{"compound": "La2Au3ZnGe4", "space_group": "P-4m2", "method": "r2SCAN meta-GGA", "cell volume (Z = 1) [Å³]": 207.7}
{"compound": "Ti2VC3", "space_group": "Immm", "method": "GFN1-xTB (tight binding)", "conventional cell volume [Å³]": 110.5, "number of atoms in the cell": 12}
{"compound": "Ba2AgCu", "space_group": "R3m", "method": "HSE06 hybrid DFT", "conventional cell volume (hexagonal axes) [Å³]": 483.4, "number of formula units Z": 3}
{"compound": "V2W", "space_group": "I4/mmm", "method": "MACE-MPA-0 (machine-learned potential)", "conventional cell volume [Å³]": 86.20, "number of atoms in the cell": 6}
{"compound": "K2Ag4Cr3O12", "space_group": "P1", "method": "r²SCAN+U", "cell volume (Z = 1) [Å³]": 320.7}
{"compound": "LaNi2Ru3", "space_group": "P6/mmm", "method": "DFT (PBEsol)", "unit cell volume [Å³]": 93.78, "number of atoms in the cell": 6}
{"compound": "WN", "space_group": "P63/mmc", "method": "rSCAN", "conventional cell volume [Å³]": 39.95, "number of formula units Z": 2}
{"compound": "In3PAsSb", "space_group": "Cm", "method": "PET-MAD-S 1.6 (machine-learned potential)", "cell volume (Z = 4) [Å³]": 706.5}
{"compound": "Sr2SeH2", "space_group": "P-3m1", "method": "PBE0-1/3", "unit cell volume (Z = 1) [Å³]": 112.4}
{"compound": "MnO", "space_group": "P42/mnm", "method": "r2SCAN meta-GGA", "unit cell volume [Å³]": 107.9, "number of atoms in the cell": 8, "volume per atom [Å³]": 13.49}
{"compound": "Ti3O", "space_group": "R-3m", "method": "DFT (PBEsol)", "cell volume V (hexagonal axes, Z = 3) [Å³]": 157.7}
{"compound": "TlPb3", "space_group": "Fm-3m", "method": "PET-OMat-S (machine-learned potential)", "unit-cell volume (Z = 4) [Å³]": 506.7}
{"compound": "Mg4SO3", "space_group": "Pm-3m", "method": "SevenNet-l3i5 (machine-learned potential)", "unit cell volume [Å³]": 91.59, "number of atoms in the cell": 8}
{"compound": "Ba2LaRhO6", "space_group": "Fm-3m", "method": "r2SCAN meta-GGA", "conventional cell volume (40 atoms) [Å³]": 626.4, "volume per atom [Å³]": 15.66}
{"compound": "CuMgAlSe3", "space_group": "Cm", "method": "DFT (PBEsol)", "unit-cell volume (Z = 2) [Å³]": 274.0}
{"compound": "Ag2Ga2TeS3", "space_group": "C2", "method": "DFT-LDA", "unit cell volume [Å³]": 358.4, "number of formula units Z": 2, "volume per atom [Å³]": 22.40}
{"compound": "Cd4Pt2InAl", "space_group": "P-6m2", "method": "DFT-LDA", "cell volume [Å³]": 148.7, "number of formula units Z": 1, "volume per atom [Å³]": 18.59}
{"compound": "SnGeO4", "space_group": "Cmmm", "method": "DFT (PBE)", "conventional cell volume [Å³]": 133.9, "number of atoms in the cell": 12, "volume per atom [Å³]": 11.16}
{"compound": "MgPdZn2", "space_group": "P4/mmm", "method": "vdW-DF-cx", "unit cell volume (Z = 1) [Å³]": 59.68, "volume per atom [Å³]": 14.92}
{"compound": "Na2PbSnCl6", "space_group": "R3", "method": "HSE06 hybrid DFT", "cell volume (hexagonal axes) [Å³]": 889.5, "number of atoms in the cell": 30}
{"compound": "RuIr", "space_group": "P-6m2", "method": "PET-OMAD-S (machine-learned potential)", "conventional cell volume [Å³]": 27.31, "number of atoms in the cell": 2, "volume per atom [Å³]": 13.66}
{"compound": "NbMoSe2Te2", "space_group": "Cm", "method": "r²SCAN+D3(BJ)", "conventional cell volume (Z = 2) [Å³]": 279.9}
{"compound": "Mn2AsPO7", "space_group": "Cm", "method": "r²SCAN+U", "unit cell volume [Å³]": 265.8, "number of atoms in the cell": 22, "volume per atom [Å³]": 12.08}
{"compound": "TiVP", "space_group": "P-62m", "method": "r2SCAN meta-GGA", "unit cell volume [Å³]": 122.9, "number of atoms in the cell": 9}